DFT results

Task: estimate the DFT (r2SCAN) result for orthorhombic GeOSe (I2_12_12_1, orthorhombic).
Answer: number of electrons in occupied 4s states per Ge atom 0.9, band center ε_4s − E_VBM of occupied Ge states -8.92 eV, number of electrons in occupied 4p states per Ge atom 1.3, band center ε_4p − E_VBM of occupied Ge states -4.51 eV, number of electrons in occupied 2p states per O atom 5.0 and band center ε_2p − E_VBM of occupied O states -3.95 eV

Q: What does r2SCAN+rVV10 give for monoclinic UNa2Te3 (C2/m, monoclinic)?
A: The number of electrons in occupied 6d states per U atom is 2.4, the number of electrons in occupied 5f states per U atom is 2.9, the normalized first moment of the occupied U 5f projected density of states about E_F is -0.85 eV, the number of electrons in occupied 5s states per Te atom is 1.7, the normalized first moment of the occupied Te 5s projected density of states about E_F is -10.57 eV and the number of electrons in occupied 5p states per Te atom is 4.6.

Q: What does DFT (r2SCAN) give for Sr3Al2SnSi (Imm2)?
A: The number of electrons in occupied 3p states per Al atom is 2.6, the normalized first moment of the occupied Al 3p projected density of states about E_F is -2.55 eV, the number of electrons in occupied 5s states per Sn atom is 1.5, the normalized first moment of the occupied Sn 5s projected density of states about E_F is -7.51 eV, the number of electrons in occupied 5p states per Sn atom is 3.8 and the normalized first moment of the occupied Sn 5p projected density of states about E_F is -2.02 eV.

Q: What does DFT (r2SCAN) give for HfMnRuRh (F-43m)?
A: The number of electrons in occupied 5d states per Hf atom is 2.9, the normalized first moment of the occupied Hf 5d projected density of states about E_F is -2.92 eV, the number of electrons in occupied 3d states per Mn atom is 5.5, the normalized first moment of the occupied Mn 3d projected density of states about E_F is -2.78 eV, the number of electrons in occupied 4d states per Ru atom is 7.6 and the normalized first moment of the occupied Ru 4d projected density of states about E_F is -2.15 eV.

Task: estimate the DFT (r2SCAN) result for rhombohedral CuRh4Ti3 (R-3m, rhombohedral).
Answer: number of electrons in occupied 3d states per Ti atom 2.7, normalized first moment of the occupied Ti 3d projected density of states about E_F -3.18 eV, number of electrons in occupied 4d states per Rh atom 8.3, normalized first moment of the occupied Rh 4d projected density of states about E_F -3.59 eV, number of electrons in occupied 3d states per Cu atom 9.7 and normalized first moment of the occupied Cu 3d projected density of states about E_F -2.89 eV

Task: estimate the DFT (r2SCAN) result for tetragonal AlFeRu2 (P4/mmm, tetragonal).
Answer: number of electrons in occupied 4d states per Ru atom 7.5, normalized first moment of the occupied Ru 4d projected density of states about E_F -2.52 eV, number of electrons in occupied 3d states per Fe atom 6.4, normalized first moment of the occupied Fe 3d projected density of states about E_F -3.35 eV, number of electrons in occupied 3p states per Al atom 2.2 and normalized first moment of the occupied Al 3p projected density of states about E_F -3.68 eV

Q: What does DFT (r2SCAN) give for tetragonal ordered Hg0.5Zn0.5O (I-42d, tetragonal)?
A: The number of electrons in occupied 5d states per Hg atom is 9.9, the normalized first moment of the occupied Hg 5d projected density of states about E_F is -5.51 eV, the number of electrons in occupied 3d states per Zn atom is 9.9, the normalized first moment of the occupied Zn 3d projected density of states about E_F is -4.63 eV, the number of electrons in occupied 2p states per O atom is 5.3 and the normalized first moment of the occupied O 2p projected density of states about E_F is -2.95 eV.

Task: estimate the r2SCAN+rVV10 result for C2H3CuN4 (P21/c).
Answer: number of electrons in occupied 1s states per H atom 0.5 and band center ε_1s − E_VBM of occupied H states -8.33 eV

Task: estimate the DFT (r2SCAN) result for MoCrGa (I4mm).
Answer: number of electrons in occupied 4p states per Ga atom 2.3 and normalized first moment of the occupied Ga 4p projected density of states about E_F -3.57 eV

Task: estimate the DFT (r2SCAN) result for tetragonal AlPtTeO6 (P4_2nm, tetragonal).
Answer: number of electrons in occupied 5p states per Te atom 1.5, normalized first moment of the occupied Te 5p projected density of states about E_F -8.08 eV, number of electrons in occupied 2p states per O atom 4.9 and normalized first moment of the occupied O 2p projected density of states about E_F -5.59 eV

Task: estimate the DFT (r2SCAN) result for triclinic Fe13Ge2 (P-1, triclinic).
Answer: number of electrons in occupied 3d states per Fe atom 6.8, normalized first moment of the occupied Fe 3d projected density of states about E_F -2.50 eV, number of electrons in occupied 4s states per Ge atom 1.5, normalized first moment of the occupied Ge 4s projected density of states about E_F -9.84 eV, number of electrons in occupied 4p states per Ge atom 3.3 and normalized first moment of the occupied Ge 4p projected density of states about E_F -4.53 eV

Task: estimate the DFT (r2SCAN) result for orthorhombic CrLi3H2O2 (Cmmm, orthorhombic).
Answer: number of electrons in occupied 3d states per Cr atom 4.4, band center ε_3d − E_VBM of occupied Cr states -2.28 eV, number of electrons in occupied 2p states per O atom 5.2, band center ε_2p − E_VBM of occupied O states -3.68 eV, number of electrons in occupied 1s states per H atom 1.4 and band center ε_1s − E_VBM of occupied H states -3.87 eV

Task: estimate the DFT (r2SCAN) result for CaAg2In (Fm-3m).
Answer: number of electrons in occupied 4d states per Ag atom 9.8, normalized first moment of the occupied Ag 4d projected density of states about E_F -5.05 eV, number of electrons in occupied 5s states per In atom 1.5, normalized first moment of the occupied In 5s projected density of states about E_F -5.60 eV, number of electrons in occupied 5p states per In atom 3.0 and normalized first moment of the occupied In 5p projected density of states about E_F -2.17 eV

Task: estimate the DFT (r2SCAN) result for LuV2Al20 (Fd-3m).
Answer: number of electrons in occupied 3p states per Al atom 2.1 and normalized first moment of the occupied Al 3p projected density of states about E_F -4.40 eV

Task: estimate the DFT (r2SCAN) result for tetragonal Rh5Y2B2Sb (P4/mbm, tetragonal).
Answer: number of electrons in occupied 4d states per Y atom 2.0, normalized first moment of the occupied Y 4d projected density of states about E_F -3.53 eV, number of electrons in occupied 4d states per Rh atom 8.3, normalized first moment of the occupied Rh 4d projected density of states about E_F -3.25 eV, number of electrons in occupied 2p states per B atom 2.4 and normalized first moment of the occupied B 2p projected density of states about E_F -4.31 eV

Q: What does DFT (r2SCAN) give for orthorhombic BiCd2O6P (Cmc2_1, orthorhombic)?
A: The number of electrons in occupied 6s states per Bi atom is 1.7, the band center ε_6s − E_VBM of occupied Bi states is -7.87 eV, the number of electrons in occupied 6p states per Bi atom is 1.4, the band center ε_6p − E_VBM of occupied Bi states is -2.98 eV, the number of electrons in occupied 4d states per Cd atom is 9.9 and the band center ε_4d − E_VBM of occupied Cd states is -6.53 eV.

Q: What does DFT (r2SCAN) give for V6GeSb (Pm-3)?
A: The number of electrons in occupied 3d states per V atom is 4.1, the normalized first moment of the occupied V 3d projected density of states about E_F is -1.38 eV, the number of electrons in occupied 4s states per Ge atom is 1.3, the normalized first moment of the occupied Ge 4s projected density of states about E_F is -9.47 eV, the number of electrons in occupied 4p states per Ge atom is 3.3 and the normalized first moment of the occupied Ge 4p projected density of states about E_F is -3.41 eV.

Task: estimate the r2SCAN+rVV10 result for monoclinic C7H8N2S (P2_1/c, monoclinic).
Answer: number of electrons in occupied 3p states per S atom 4.5 and band center ε_3p − E_VBM of occupied S states -1.10 eV

Task: estimate the DFT (r2SCAN) result for monoclinic IrTiLi4O6 (C2, monoclinic).
Answer: number of electrons in occupied 3d states per Ti atom 2.0, band center ε_3d − E_VBM of occupied Ti states -4.73 eV, number of electrons in occupied 5d states per Ir atom 6.7, band center ε_5d − E_VBM of occupied Ir states -3.76 eV, number of electrons in occupied 2p states per O atom 5.1 and band center ε_2p − E_VBM of occupied O states -4.03 eV

Task: estimate the DFT (r2SCAN) result for orthorhombic TiCoS2 (Pnma, orthorhombic).
Answer: number of electrons in occupied 3d states per Co atom 7.8, normalized first moment of the occupied Co 3d projected density of states about E_F -2.12 eV, number of electrons in occupied 3d states per Ti atom 2.8, normalized first moment of the occupied Ti 3d projected density of states about E_F -2.60 eV, number of electrons in occupied 3p states per S atom 4.6 and normalized first moment of the occupied S 3p projected density of states about E_F -4.47 eV

Task: estimate the DFT (r2SCAN) result for orthorhombic PtPd2Hf (Cmcm, orthorhombic).
Answer: number of electrons in occupied 5d states per Hf atom 2.8, normalized first moment of the occupied Hf 5d projected density of states about E_F -3.41 eV, number of electrons in occupied 4d states per Pd atom 9.2, normalized first moment of the occupied Pd 4d projected density of states about E_F -3.39 eV, number of electrons in occupied 5d states per Pt atom 9.0 and normalized first moment of the occupied Pt 5d projected density of states about E_F -3.63 eV

Task: estimate the r2SCAN+rVV10 result for orthorhombic C15H11NS (Cmc2_1, orthorhombic).
Answer: number of electrons in occupied 2p states per C atom 2.7, band center ε_2p − E_VBM of occupied C states -5.44 eV, number of electrons in occupied 1s states per H atom 0.6, band center ε_1s − E_VBM of occupied H states -6.48 eV, number of electrons in occupied 2p states per N atom 2.8 and band center ε_2p − E_VBM of occupied N states -6.44 eV

Task: estimate the DFT (r2SCAN) result for orthorhombic Rh2CoV3 (Cmmm, orthorhombic).
Answer: number of electrons in occupied 3d states per V atom 3.9, normalized first moment of the occupied V 3d projected density of states about E_F -2.01 eV, number of electrons in occupied 3d states per Co atom 7.8, normalized first moment of the occupied Co 3d projected density of states about E_F -2.33 eV, number of electrons in occupied 4d states per Rh atom 8.2 and normalized first moment of the occupied Rh 4d projected density of states about E_F -3.34 eV

Task: estimate the DFT (r2SCAN) result for monoclinic MoTa7 (C2/m, monoclinic).
Answer: number of electrons in occupied 5d states per Ta atom 4.0, normalized first moment of the occupied Ta 5d projected density of states about E_F -1.81 eV, number of electrons in occupied 4d states per Mo atom 5.4 and normalized first moment of the occupied Mo 4d projected density of states about E_F -1.95 eV